Calculated properties

At the r2SCAN shifted to the HSE06 gap level, CsK₂F₃ in P-3m1, #164 shows an absorption threshold for vertical transitions at α = 1 μm⁻¹ of 7.97 eV, a theoretical offset of the absorption onset above the band gap of 0.10 eV, an absorption threshold for vertical transitions at α = 10 μm⁻¹ of 8.73 eV, a direct contribution to the absorption coefficient at 589 nm of 0.00 per μm and an ideal solar cell efficiency η (thickness L = 0.5 μm, direct absorption) of 0.0 %.

At the r2SCAN+rVV10 shifted to the HSE06 gap level, C14H18Cl2N2 in C2 shows an absorption threshold for vertical transitions at α = 1 μm⁻¹ of 5.03 eV, a theoretical offset of the absorption onset above the band gap of 0.23 eV, an absorption threshold for vertical transitions at α = 10 μm⁻¹ of 5.05 eV, a direct contribution to the absorption coefficient at 589 nm of 0.00 per μm and an ideal solar cell efficiency η (thickness L = 0.5 μm, direct absorption) of 0.0 %.

According to r2SCAN shifted to the HSE06 gap with spin–orbit coupling, CaBi₂B₄O₁₀ in P-1, #2 has an absorption threshold for vertical transitions at α = 1 μm⁻¹ of 4.32 eV, a theoretical offset of the absorption onset above the band gap of 0.07 eV, an absorption threshold for vertical transitions at α = 10 μm⁻¹ of 4.40 eV, a direct contribution to the absorption coefficient at 589 nm of 0.00 per μm and an ideal solar cell efficiency η (thickness L = 0.5 μm, direct absorption) of 0.0 %.

At the r2SCAN+rVV10 shifted to the HSE06 gap level, Cs3Li2I5 in Imm2 shows an absorption threshold for vertical transitions at α = 1 μm⁻¹ of 5.05 eV, a theoretical offset of the absorption onset above the band gap of 0.27 eV, an absorption threshold for vertical transitions at α = 10 μm⁻¹ of 5.50 eV, a direct contribution to the absorption coefficient at 589 nm of 0.00 per μm and an ideal solar cell efficiency η (thickness L = 0.5 μm, direct absorption) of 0.0 %.

According to r2SCAN+rVV10 shifted to the HSE06 gap, C₃₀H₂₄Cl₆N₄O₈Zn₂ in P-1, #2 has an absorption threshold for vertical transitions at α = 1 μm⁻¹ of 2.90 eV, a theoretical offset of the absorption onset above the band gap of 0.02 eV, a direct contribution to the absorption coefficient at 589 nm of 0.00 per μm and an ideal solar cell efficiency η (thickness L = 0.5 μm, direct absorption) of 2.5 %.

At the r2SCAN+U shifted to the HSE06 gap level, Ca₃Mg₂Fe(CO₃)₆ in P-1, #2 shows an absorption threshold for vertical transitions at α = 1 μm⁻¹ of 5.38 eV, a theoretical offset of the absorption onset above the band gap of 1.26 eV, an absorption threshold for vertical transitions at α = 10 μm⁻¹ of 6.86 eV, a direct contribution to the absorption coefficient at 589 nm of 0.00 per μm and an ideal solar cell efficiency η (thickness L = 0.5 μm, direct absorption) of 0.0 %.

At the r2SCAN+U shifted to the HSE06 gap level, CsFeCr₂O₈ in C2/m, #12 shows an absorption threshold for vertical transitions at α = 1 μm⁻¹ of 3.36 eV, a theoretical offset of the absorption onset above the band gap of 0.22 eV, an absorption threshold for vertical transitions at α = 10 μm⁻¹ of 3.46 eV, a direct contribution to the absorption coefficient at 589 nm of 0.00 per μm and an ideal solar cell efficiency η (thickness L = 0.5 μm, direct absorption) of 2.1 %.

According to r2SCAN+rVV10 shifted to the HSE06 gap, C₁₂H₁₁ClO in Cc, #9 has an absorption threshold for vertical transitions at α = 1 μm⁻¹ of 2.89 eV, a theoretical offset of the absorption onset above the band gap of 0.00 eV, an absorption threshold for vertical transitions at α = 10 μm⁻¹ of 3.15 eV, a direct contribution to the absorption coefficient at 589 nm of 0.00 per μm and an ideal solar cell efficiency η (thickness L = 0.5 μm, direct absorption) of 5.9 %.

According to r2SCAN shifted to the HSE06 gap with spin–orbit coupling, LiPbClF₂ in Cmcm, #63 has an absorption threshold for vertical transitions at α = 1 μm⁻¹ of 5.13 eV, a theoretical offset of the absorption onset above the band gap of 0.30 eV, an absorption threshold for vertical transitions at α = 10 μm⁻¹ of 5.13 eV, a direct contribution to the absorption coefficient at 589 nm of 0.00 per μm and an ideal solar cell efficiency η (thickness L = 0.5 μm, direct absorption) of 0.0 %.

According to r2SCAN shifted to the HSE06 gap, K₃TiOF₅ in Cm, #8 has an absorption threshold for vertical transitions at α = 1 μm⁻¹ of 6.29 eV, a theoretical offset of the absorption onset above the band gap of 0.02 eV, an absorption threshold for vertical transitions at α = 10 μm⁻¹ of 7.09 eV, a direct contribution to the absorption coefficient at 589 nm of 0.00 per μm and an ideal solar cell efficiency η (thickness L = 0.5 μm, direct absorption) of 0.0 %.

At the r2SCAN+rVV10 shifted to the HSE06 gap level, C8H7N3S2 in P212121 shows an absorption threshold for vertical transitions at α = 1 μm⁻¹ of 2.91 eV, a theoretical offset of the absorption onset above the band gap of 0.04 eV, an absorption threshold for vertical transitions at α = 10 μm⁻¹ of 2.99 eV, a direct contribution to the absorption coefficient at 589 nm of 0.00 per μm and an ideal solar cell efficiency η (thickness L = 0.5 μm, direct absorption) of 5.7 %.

At the r2SCAN shifted to the HSE06 gap level, TlPm(SeO₃)₂ in C2/c, #15 (remark: 4f levels left out) shows an absorption threshold for vertical transitions at α = 1 μm⁻¹ of 4.86 eV, a theoretical offset of the absorption onset above the band gap of 0.05 eV, an absorption threshold for vertical transitions at α = 10 μm⁻¹ of 5.24 eV, a direct contribution to the absorption coefficient at 589 nm of 0.00 per μm and an ideal solar cell efficiency η (thickness L = 0.5 μm, direct absorption) of 0.0 %.